First-principles data

1. K0.5Ag0.5Nb0.5Sb0.5O3/SrTiO3, (001) orientation, at the in-plane lattice constant of KTaO3: a dielectric-dependent hybrid + spin-orbit coupling valence band offset ΔE_v (positive if lower in the second layer) -0.312 eV, theoretical energy gap of the first layer 4.156 eV, theoretical energy gap of the second layer 3.371 eV
2. β-Ga1.5In0.5O3/β-AlGa0.5In0.5O3, (001) orientation, at the in-plane lattice constant of β-Ga1.5In0.5O3: a dielectric-dependent hybrid + spin-orbit coupling (remark: this method failed a lab check: barrier for holes) valence band offset ΔE_v (positive if lower in the second layer) 0.212 eV
3. GaSb0.25P0.75/In0.125Al0.8125Ga0.0625As0.625P0.25Sb0.125, (001) orientation, at the in-plane lattice constant of GaAs: HSE06 + spin-orbit coupling valence band offset ΔE_v (positive if lower in the second layer) 0.347 eV, theoretical energy gap of the first layer 1.469 eV, theoretical energy gap of the second layer 1.669 eV
4. GaN/Ga0.9375In0.0625N, (10−10) orientation, at the in-plane lattice constant of Ga0.9375In0.0625N: HSE06 + spin-orbit coupling (remark: this method failed a lab check: barrier for holes) valence band offset ΔE_v (positive if lower in the second layer) -0.0131 eV